We ran DFT-HSE06 on the (101) surface of NbP2S8 in P-4n2 (ending in half a plane of S over P, from the bulk band edges) and found that its surface ionization energy is 6.2 eV.

We ran r²SCAN+rVV10 on a P41212 SiO2(101)/Pbcm PbO(100) junction and found that its shortest distance across the interface is 2.32 angstrom.

We ran r²SCAN+rVV10 on MgAs2 in #98 and found that its V/N is 24 Å^3/atom.

When Ba2AuIn7 in #99 is calculated with DFT-r2SCAN, the barium 5d density of states at the Fermi energy per eV per barium atom is 0.35, the gold 5d density of states at the Fermi energy per eV per gold atom is 0.077, the indium 5s density of states at the Fermi energy per eV per indium atom is 0.057 and the indium 5p density of states at the Fermi energy per eV per indium atom is 0.31.

When an ultrathin sheet of IrSnS4 in #12 (4 monolayers) is calculated with DFT (LDA), the calculated bandgap is 0.0 eV.

When CaPd4SnP2 in #123 is calculated with DFT-r2SCAN, the EFG tensor eigenvalue Vzz for P is 4.40 ×10²¹ V/m² and the asymmetry parameter of the electric field gradient at P is 0.00.

When Cs2SrGe2Se2S2 in #12 (at the lattice parameters of Cs2SrSn2Se2S2) is calculated with DFT-r2SCAN, the lowest optical phonon frequency at Γ (imaginary shown as negative) is 25.56 1/cm.

When BaRh2In5 in Immm is calculated with DFT-r2SCAN, the per-atom electron population of the occupied In(5p) states is 2.1 and the centre of gravity of the occupied In 5p states with respect to the Fermi energy is -2.91 eV.

When Ba2In2Sn3 in #12 is calculated with DFT-r2SCAN, the per-atom electron population of the occupied Sn(5s) states is 1.5, the centre of gravity of the occupied Sn 5s states with respect to the Fermi energy is -7.18 eV, the per-atom electron population of the occupied Sn(5p) states is 2.9 and the centre of gravity of the occupied Sn 5p states with respect to the Fermi energy is -2.55 eV.

We ran r²SCAN shifted to the HSE06 gap on CaScF5 in C2/c and found that its long-wavelength index of refraction is 1.43, its ε∞ is 2.03, its index of refraction at 589 nm is 1.43, its birefringence in the long-wavelength limit is 0.040, its Δn at 589 nm is 0.042 and its Abbe number (νd) is 86.

We ran r²SCAN+U on NiF3 in #148 and found that its per-atom electron population of the occupied Ni(3d) states is 7.9, its occupied Ni 3d band center relative to the valence band maximum is -2.87 eV, its per-atom electron population of the occupied F(2p) states is 5.6 and its occupied F 2p band center relative to the valence band maximum is -2.67 eV.

When C20H12ClFO2S in #2 is calculated with r²SCAN+rVV10 shifted to the HSE06 gap, the long-wavelength index of refraction is 1.90, the ε∞ is 3.62, the index of refraction at 589 nm is 2.00, the birefringence in the long-wavelength limit is 0.459, the Δn at 589 nm is 0.587 and the Abbe number (νd) is 11.